amorphous Si91Ti9 oxide by r2SCAN+rVV10 (remark: a learned potential made the glass) -> phonon entropy at 300 K 1.73 k_B per atom, ZPVE 102 meV/atom
amorphous As15Te33S26Se26 by r2SCAN+rVV10 (remark: a learned potential made the glass) -> phonon entropy at 300 K 5.16 k_B per atom, ZPVE 26.3 meV/atom
amorphous Ti53Ga30Si17 oxide by r2SCAN+rVV10 (remark: a learned potential made the glass) -> phonon entropy at 300 K 2.07 k_B per atom, ZPVE 79.5 meV/atom
amorphous Hf95Nb5 oxide by r2SCAN+rVV10 (remark: a learned potential made the glass) -> phonon entropy at 300 K 2.41 k_B per atom, ZPVE 68.1 meV/atom
amorphous B₁₆.₆Si₁₁.₂Zr₈.₃O₆₃.₉ by r2SCAN+rVV10 (remark: a learned potential made the glass) -> phonon entropy at 300 K 1.78 k_B per atom, ZPVE 106 meV/atom
amorphous In70Zn20Sn10 oxide by r2SCAN+rVV10 (remark: a learned potential made the glass) -> phonon entropy at 300 K 2.69 k_B per atom, ZPVE 60.2 meV/atom
amorphous Si83La17 oxynitride with 47% N by r2SCAN+rVV10 (remark: a learned potential made the glass) -> phonon entropy at 300 K 1.68 k_B per atom, ZPVE 99.7 meV/atom
amorphous germanium-arsenic-selenium (13 at.% Ge, 47 at.% As and 40 at.% Se) by r2SCAN+rVV10 (remark: a learned potential made the glass) -> phonon entropy at 300 K 4.75 k_B per atom, ZPVE 27.9 meV/atom